Computed values

We ran PBEsol on tetragonal strontium yttrium silicide SrYSi (P4/nmm) and found that its single-crystal elastic constant C33 is 66.49 GPa, its single-crystal elastic constant C44 is 17.86 GPa, its direction-averaged Drude plasma frequency is 2.543 eV, its intraband plasma frequency ωp (E ∥ ab) is 2.654 eV, its intraband plasma frequency ωp (E ∥ c) is 2.308 eV and its direction-averaged ρλ is 20.59 10⁻¹⁶ Ω m².